DFT results

Compound & Symmetry & Theory & Result \\
\hline
rhombohedral SrUO$_{4}$ & - & MACE-MPA-0 (machine-learned potential) & cell volume V (hexagonal axes) 254.5 Å³; number of formula units Z 3; volume per atom 14.14 Å³ \\
orthorhombic Cs$_{4}$AgInH$_{8}$ & Cmmm, no. 65 & WC & cell volume V (28 atoms) 696.4 Å³ \\
Sc8Li3Mg & Cm & SevenNet-l3i5 (machine-learned potential) & cell volume V (24 atoms) 560.5 Å³ \\
orthorhombic YTe$_{3}$ & Cmcm, no. 63 & r2SCAN+rVV10 & cell volume V (Z = 4) 479.8 Å³ \\
rhombohedral RhPt & R$\bar{3}$m, no. 166 & OFR2 & cell volume V (hexagonal axes) 86.04 Å³; number of atoms in the cell 6; volume per atom 14.34 Å³ \\
Co2PdNi3 & P3m1 & EAM (force field) & cell volume V (Z = 1) 70.73 Å³; volume per atom 11.79 Å³ \\
Li6Pt2Cu & R-3m & r2SCAN & cell volume V (hexagonal axes, 27 atoms) 358.8 Å³; volume per atom 13.29 Å³ \\
monoclinic BaHfSbP & Cm, no. 8 & optPBE-vdW & cell volume V 687.5 Å³; number of atoms in the cell 24; volume per atom 28.65 Å³ \\
rhombohedral BiSe$_{2}$ & R$\bar{3}$m, no. 166 & r2SCAN+D3(BJ) & cell volume V (hexagonal axes) 493.4 Å³; number of atoms in the cell 18; volume per atom 27.41 Å³ \\
rhombohedral Al$_{5}$Sb$_{4}$As & R$\bar{3}$m, no. 166 & PET-OMAD-S (machine-learned potential) & cell volume V (hexagonal axes, 30 atoms) 658.0 Å³ \\
rhombohedral YNbC$_{2}$ & R$\bar{3}$m, no. 166 & LDA+U & cell volume V (hexagonal axes, Z = 3) 151.9 Å³ \\
trigonal SnO$_{2}$ & P3$_{2}$21, no. 154 & PBEsol & cell volume V (9 atoms) 148.1 Å³ \\